{"formula": "LaYPd4", "sg": "F-43m", "xc": "r²SCAN", "volume of the unit cell [Å³]": 464.9, "number of formula units Z": 4}
{"formula": "Co2GaGe", "sg": "Fm-3m", "xc": "revTPSS", "volume of the unit cell [Å³]": 186.3, "number of formula units Z": 4}